DFT results

r2SCAN+SOC predicts that tetragonal LaAg₂BiO₂Se₂ (P4mm) (remark: The undoped crystal's own electrons and holes change the coefficient by 10 μV/K or more up to 10¹⁸ per cm³ at 600 K and up to 10²⁰ at 900 K, and the second set's often at heavier doping and lower temperature too. Those values, of which some even have their sign reversed, hang on the gap, and on giving electrons and holes the same relaxation time. r2SCAN usually makes a gap too narrow. HSE06 gives these bands a gap of 0.92 eV) has an intrinsic Seebeck coefficient at room temperature of -553 uV/K, an intrinsic Seebeck coefficient at 600 K of -301 uV/K and an intrinsic Seebeck coefficient at 900 K of -215 uV/K. HSE06+SOC predicts that monoclinic AuSiAs (C2) has an intrinsic Seebeck coefficient along the direction of highest electrical conductivity at 600 K of 193 uV/K, an intrinsic Seebeck coefficient along the direction of highest electrical conductivity at 900 K of 111 uV/K, a thermoelectric power of the undoped crystal along its second-best conducting axis at 600 K of 401 uV/K, a thermoelectric power of the undoped crystal along its second-best conducting axis at 900 K of 275 uV/K, a Seebeck coefficient S of the undoped material at 600 K along the principal axis of lowest conductivity of -532 uV/K and a Seebeck coefficient S of the undoped material at 900 K along the principal axis of lowest conductivity of -334 uV/K. r2SCAN+SOC gives tetragonal CuHg₂GaSe₄ (I4̄2m) (remark: The undoped crystal's own electrons and holes change the coefficient by 10 μV/K or more up to 10¹⁹ per cm³ at 300 K, up to 10²⁰ at 600 K and up to 10²⁰ at 900 K, and the second set's often at heavier doping and lower temperature too. Those values, of which some even have their sign reversed, hang on the gap, and on giving electrons and holes the same relaxation time. r2SCAN can close a real gap) an undoped a-axis Seebeck coefficient at room temperature of -76 uV/K, an undoped a-axis Seebeck coefficient at 600 K of -69 uV/K, an undoped a-axis Seebeck coefficient at 900 K of -66 uV/K, an intrinsic Seebeck coefficient along the c axis at room temperature of -65 uV/K, an intrinsic Seebeck coefficient along the c axis at 600 K of -53 uV/K and an intrinsic Seebeck coefficient along the c axis at 900 K of -49 uV/K. HSE06+SOC gives monoclinic HgSnS (P2₁/m) an intrinsic Seebeck coefficient along the direction of highest electrical conductivity at room temperature of 81 uV/K, an intrinsic Seebeck coefficient along the direction of highest electrical conductivity at 600 K of 97 uV/K, an intrinsic Seebeck coefficient along the direction of highest electrical conductivity at 900 K of 83 uV/K, a thermoelectric power of the undoped crystal along its second-best conducting axis at room temperature of -20 uV/K, a thermoelectric power of the undoped crystal along its second-best conducting axis at 600 K of -56 uV/K and a thermoelectric power of the undoped crystal along its second-best conducting axis at 900 K of -87 uV/K.